Sn4CuAg2Co (No. 156) by DFT (r2SCAN) -> volume 20.2 Å³ per atom
ScK3Cl6 (No. 148), ε_[0001] = +2.4%, uniaxial by DFT (LDA) -> energy relative to the unstrained cell 0.623 meV/atom, uniaxial stress, positive in tension 0.378 GPa
Ni2NdSb2 (No. 139) by DFT (r2SCAN) -> quadrupole coupling size (Sb) 272 MHz, highest NQR line (Sb) 81.6 MHz
Sc2HfSb3 (I4/mmm) by r2SCAN+rVV10 (remark: metallic, and in good metals electrons carry most of the heat) -> bulk over shear modulus 1.74, longitudinal sound speed 4.55 km/s, transverse sound speed 2.59 km/s, mean sound speed 2.88 km/s, Debye temperature 295 K, minimum lattice thermal conductivity 0.64 W/(m K)